[r²SCAN with HSE06 band edges] ZrPt3 on SiGe(001) (remark: this method failed its lab check): ΦBn = 0.68 eV, ΦBp = 0.35 eV